First-principles data

monoclinic AlAsSe (space group #11); LDA; unit cell volume: 149.6 Å³; number of atoms in the cell: 6; volume per atom: 24.94 Å³
cubic MoNiSi (space group #216); revPBE; unit cell volume (12 atoms): 178.5 Å³
Cs2Cu6S2TeSe (space group Cm); r²SCAN; unit cell volume: 710.2 Å³; number of formula units Z: 2
cubic Cs₂KIrO₆ (space group #225); MACE-MPA-0+D3(BJ) (machine-learned potential); unit cell volume (Z = 4): 743.3 Å³